Calculated properties

orthorhombic MgUB2O7 in Pbcm, #57
functional: r2SCAN
√⟨u_a²⟩ of B at 298 K: 0.069 angstrom
root-mean-square displacement of boron atoms along b at 298 K: 0.072 angstrom
B c-axis RMS displacement at 298 K: 0.124 angstrom
√⟨u_a²⟩ of O at 298 K: 0.091 angstrom
root-mean-square displacement of oxygen atoms along b at 298 K: 0.101 angstrom
O c-axis RMS displacement at 298 K: 0.138 angstrom

monoclinic TlReOBr4 in C2/m, #12
functional: r²SCAN+rVV10
volume per atom: 26 Å³/atom

orthorhombic IrPS in Pca21, #29
functional: HSE06
calculated direct band gap: 3.32 eV

C14H11N3O2 in P-1
functional: HSE06
calculated direct band gap: 2.96 eV
calculated energy gap including spin-orbit interaction: 2.94 eV